DFT results

At the r²SCAN+rVV10 level, InP2Tl (No. 122) shows a cell volume of 421.6 Å³, a number of formula units Z of 4 and a volume per atom of 26.35 Å³.
At the DFT (LDA) level, tetragonal KN3 (I4/mcm) shows a cell volume of 234.8 Å³, a number of atoms in the cell of 16 and a volume per atom of 14.68 Å³.
According to DFT-HSE06, HfTi2Fe3Al6 (Imm2) has a cell volume (Z = 2) of 326.6 Å³.
At the DFT-PBEsol level, K4O4Th (No. 12) shows a cell volume (Z = 2) of 370.6 Å³.
According to DFT-r2SCAN, NiPPt (No. 31) has a cell volume (6 atoms) of 81.06 Å³ and a volume per atom of 13.51 Å³.
According to r²SCAN+rVV10, Hf4Pt5S20Sn (No. 12) has a cell volume of 1255 Å³ and a number of atoms in the cell of 60.
At the PET-OMat-S (machine-learned potential) level, ZnPb4S4Se (P1) shows a cell volume (Z = 1) of 268.2 Å³ and a volume per atom of 26.82 Å³.
At the DFT-PBEsol level, Al5Bi2PSb2 (No. 160) shows a cell volume (hexagonal axes) of 849.8 Å³ and a number of formula units Z of 3.
At the SCAN+rVV10 level, GeInTi6 (No. 187) shows a cell volume of 134.3 Å³ and a number of atoms in the cell of 8.
According to PET-OMAD-S (machine-learned potential), defect chalcopyrite zinc indium selenide has a cell volume (Z = 2) of 370.3 Å³.
According to BEEF-vdW, Mo4Ru5Al (P4/mmm) has a cell volume of 146.7 Å³ and a number of atoms in the cell of 10.
According to MACE-MPA-0+D3(BJ) (machine-learned potential), NbS5Ta (No. 1) has a cell volume of 454.1 Å³ and a number of atoms in the cell of 21.
At the MACE-MPA-0 (machine-learned potential) level, HfSi2Ta (No. 47) shows a cell volume (4 atoms) of 66.33 Å³ and a volume per atom of 16.58 Å³.
According to DFT-r2SCAN, GaO (Imm2) has a cell volume of 122.3 Å³ and a number of formula units Z of 4.
According to r²SCAN+U, NaFe(AsO4)(OH) (Cc) has a cell volume (36 atoms) of 400.7 Å³.
According to PET-OMAD-S (machine-learned potential), Ba3PtN (Pm-3m) has a cell volume of 150.6 Å³ and a number of formula units Z of 1.